We ran r2SCAN meta-GGA on tetragonal ZrNb₂ (space group I4/mmm, no. 139) and found that its elastic shear modulus is 25 GPa and its modulus of elasticity is 70 GPa.